{"formula": "langasite-type Ba3Ga2Ge4O14", "case": "positive charge carriers (holes)", "xc": "HSE06 + spin-orbit coupling", "remark": "The holes are so heavy that they may hop rather than move in bands, which the calculation assumes", "maximum PF/τ at room temperature [×10¹⁰ W/(m K² s)]": 9.0, "maximum PF/τ at 600 K [×10¹⁰ W/(m K² s)]": 14, "maximum PF/τ at 900 K [×10¹⁰ W/(m K² s)]": 15}
{"formula": "monoclinic Rh1 Si1 Ti1", "sg": "P21/m, #11", "xc": "r2SCAN", "Ti 3d orbital occupancy per atom": 2.9, "E_F-referenced center of mass of the occupied Ti 3d partial DOS [eV]": -1.90, "Rh 4d orbital occupancy per atom": 8.4, "E_F-referenced center of mass of the occupied Rh 4d partial DOS [eV]": -3.27, "Si 3p orbital occupancy per atom": 3.0, "E_F-referenced center of mass of the occupied Si 3p partial DOS [eV]": -3.69}
{"formula": "tetragonal ZrAl3(001) contact on tetragonal ThOTe(001)", "xc": "r²SCAN+rVV10 with HSE06 band edges", "remark": "this method failed a lab check: a barrier's change between two metals on one substrate", "n-type Schottky barrier height [eV]": -0.33, "p-type Schottky barrier height [eV]": 0.87}
{"formula": "monoclinic Ag4 Cl2 S1", "sg": "P21/m, #11", "xc": "r²SCAN+rVV10 shifted to the HSE06 gap", "theoretical excess of the optical onset over the energy gap [eV]": 0.46, "energy at which direct absorption first reaches 10 per micrometre [eV]": 2.81, "589 nm absorption coefficient due to k-conserving transitions [per μm]": 1.4, "theoretical maximum power conversion efficiency of a 0.5 μm thick solar cell from direct absorption [%]": 14.8}
{"formula": "(110)-oriented cubic Pd1 Ti1 Zn2 surface", "sg": "F-43m, #216", "case": "10.8 Å slab", "xc": "HSE06", "average DOS within approximately ±0.2 eV of the Fermi level [states/eV per atom]": 0.307}
{"formula": "LaAl0.5Lu0.5O3/Ba0.5Ca0.5SnO3 on Ba0.5Ca0.5SnO3(001)", "xc": "a dielectric-dependent hybrid + spin-orbit coupling", "remark": "this method failed a lab check: barrier for electrons", "conduction band step from LaAl0.5Lu0.5O3 to Ba0.5Ca0.5SnO3 [eV]": -3.401}
{"formula": "tungstenite (tungsten(IV) sulfide)", "sg": "P63/mmc, #194", "xc": "HSE06 + spin-orbit coupling", "intrinsic conductivity per unit relaxation time (σ/τ) at T = 900 K [×10¹⁸ per Ω m s]": 0.00063}
{"formula": "orthorhombic B6 Co2 Ni1 Y2", "sg": "Cmmm, #65", "xc": "r2SCAN", "(ρλ)_max (worst transport axis) [×10⁻¹⁶ Ω m²]": 22.0}